Calculated properties

Formula & Symmetry & Case & Theory & Remark & Result \\
\hline
Sn2Ge2STe3 & Pm & - & LDA & - & computed band gap 0.4 eV \\
SrMgBiI & R-3m & - & r2SCAN+rVV10 & - & Bi 6s electron count per atom (filled states) 1.8; occupied Bi 6s band center relative to the valence band maximum -10.22 eV; Bi 6p electron count per atom (filled states) 5.0; occupied Bi 6p band center relative to the valence band maximum -1.62 eV; I 5p electron count per atom (filled states) 5.7; occupied I 5p band center relative to the valence band maximum -2.84 eV \\
DyBi2O4I & P4/mmm & at 300 kelvin & r2SCAN & - & cubic anharmonic force as a percentage of the harmonic force at classical thermal displacements 15; percentage share of four-phonon interactions in the scattering of heat-conducting phonons 12; percentage contribution of tunneling to thermal conductivity 4 \\
ordered Hf0.5Zr0.5O2 & Pc & tungsten-magnesium pair (W(Hf)–Mg(Hf)), ordered arrangement of the alloy atoms & HSE06 & some electrons of Mg_Hf–W_Hf(-6) may be the host's own; Mg_Hf–W_Hf(-6) may not be converged & total spin moment for q = -6 0 μ_B \\
Sc4Pt7Si2 & Pbam & - & r2SCAN & - & ρ_calc 12.61 g/cc; energy relative to the most stable decomposition products -11 meV atom⁻¹; atomisation energy per atom 6.28 eV/atom; density of states at the Fermi level 0.38 per eV per atom \\
La2ZnMnO6 & P21/c & - & r2SCAN+U and HSE06 & - & position of the strongest infrared absorption band 419 cm⁻¹; IR intensity of the most intense mode 1220 km/mol; sum of IR intensities 9749 km/mol; highest polar LO phonon frequency 682 cm⁻¹ \\
cubic double perovskite Ba2ScTaO6 & - & - & r2SCAN & - & net magnetic moment μ 0.0 Bohr magnetons per atom \\
AgCd2AlS4 & I-42m & Fe on Al's site, in the growth that favours it most & r2SCAN with HSE06 band edges & - & formation energy with the Fermi level at midgap 0.38 eV \\
Hf4ZrRh & P4/mmm & - & r2SCAN & - & computed band gap 0.0 eV \\
KSrCoH6 & F-43m & native hydrogen interstitial & r2SCAN with HSE06 band edges & - & unpaired electron count at charge +1 0.00; unpaired electron count at charge 0 1; unpaired electron count at charge -1 0.00 \\
lead fluoride sulfate & C2/c & lanthanum-on-lead substitution, growth conditions most conducive to defect formation & r2SCAN with HSE06 band edges & further charges may be stable & formation energy with the Fermi level at midgap 0.47 eV \\
CaMgBr4 & P2/m & - & r2SCAN+rVV10 & - & out-of-plane hole effective mass (⊥ ab) 0.59 mₑ; hole mass along the b-axis 3.3 mₑ; effective hole mass parallel to a 3.6 mₑ \\